Computed values

According to r2SCAN+rVV10, PbH4Se [Cmcm] has an energy above hull of 65 meV/atom, a cohesive energy of 2.69 eV/atom, a density of 4.70 g/cm³ and a formation energy with spin-orbit coupling of -0.133 eV/atom.